First-principles data

| Compound | Case | Theory | Remark | Result |
|---|---|---|---|---|
| glassy AlN | Fe-on-Al substitution (Fe_{Al}) | HSE06 | this method missed its lab check in oxides; a learned potential made the glass; only 3 of 6 sites gave a value | spread (1σ) across sites of the vertical defect level above Ev for charge 0 to +1 0.19 eV |
| glassy Zr2Al2O7 | F at an interstitial site (F_{i}) | HSE06 | this method missed its lab check; a learned potential made the glass | spread (1σ) across sites of the vertical defect level above Ev for charge 0 to -1 0.28 eV |